First-principles data

Formula	Symmetry	System	Method	Result
Bi2 Cu1 Mn1 Se5	Cmc2₁	-	r2SCAN+rVV10	ρλ figure of merit along the worst transport axis 104 ×10⁻¹⁶ Ω m²; degree of transport spin polarisation 100 %
α-Pt₁₂Si₅	-	-	r²SCAN	elastic constant C16 0.9 GPa
palladium selenite (PdSeO₃)	C2/m	p-type transport	HSE06 + SOC	absolute Seebeck coefficient S(T = 300 K) at doping level N = 1e+18 cm⁻³ 650 μV/K; absolute Seebeck coefficient S(T = 300 K) at doping level N = 1e+19 cm⁻³ 452 μV/K; absolute Seebeck coefficient S(T = 300 K) at doping level N = 1e+20 cm⁻³ 255 μV/K; absolute Seebeck coefficient S(T = 300 K) at doping level N = 1e+21 cm⁻³ 73 μV/K
Sr3NF3	Pm-3m	(210) surface, ending in half a plane of SrF2 over Sr2NF	r²SCAN	depth of empty surface states below the conduction band minimum 0.74 eV; scalar surface stress ½ Tr f (positive if tensile) 0.2 N/m